Computed values

According to MACE-MPA-0+D3(BJ) (machine-learned potential), YAl2CNO (R-3m) has a conventional cell volume (hexagonal axes) of 435.3 Å³, a number of formula units Z of 6 and a volume per atom of 12.09 Å³. According to DFT (PBEsol), SbAl6P7 (R3m) has a unit-cell volume (hexagonal axes) of 905.9 Å³, a number of atoms in the cell of 42 and a volume per atom of 21.57 Å³. According to N12, In5As3SO2 (Pmm2) has a unit cell volume (11 atoms) of 286.8 Å³. According to revTPSS, Pt2ZnGa2Ge (Pnma) has a conventional cell volume (Z = 4) of 412.8 Å³. At the r2SCAN meta-GGA level, La2Pd3Zn4Ga (P-4m2) shows a unit cell volume (Z = 1) of 194.4 Å³. At the PET-MAD-S 1.6 (machine-learned potential) level, Ba2SiO4 (I4/mmm) shows a unit cell volume (14 atoms) of 195.7 Å³ and a volume per atom of 13.98 Å³. At the r2SCAN meta-GGA level, CeFe4Pd11 (C2/m) shows a conventional cell volume (Z = 2) of 482.6 Å³. At the r²SCAN+D4 level, (C6H8O4)(Br2) (P-1) shows a cell volume (Z = 1) of 252.2 Å³ and a volume per atom of 12.61 Å³. At the r²SCAN+U+rVV10 level, VBr3 (P-1) shows a unit cell volume (Z = 2) of 220.0 Å³ and a volume per atom of 27.50 Å³. According to MACE-MPA-0 (machine-learned potential), MoPAs (Cmc21) has a conventional cell volume (Z = 4) of 186.6 Å³. According to rev-vdW-DF2, PtZnO2 (P4/nmm) has a cell volume of 99.00 Å³ and a number of atoms in the cell of 8. According to r2SCAN meta-GGA, Li2NiCrO4 (Imma) has a cell volume (32 atoms) of 272.0 Å³.